Simulation summary

We ran r2SCAN meta-GGA on SrLa<sub>2</sub>RhO<sub>6</sub> (P2<sub>1</sub>/c) and found that its E_above_hull is 68 meV/atom, its atomisation energy per atom is 5.93 eV per atom and its crystal density is 6.46 g/cm³.

When K<sub>4</sub>HI<sub>2</sub>Cl (P2/m) is calculated with r2SCAN+rVV10, the E_above_hull is 43 meV/atom, the atomisation energy per atom is 2.73 eV per atom, the crystal density is 2.66 g/cm³ and the ΔE<sub>f</sub> with SOC is -1.446 eV per atom.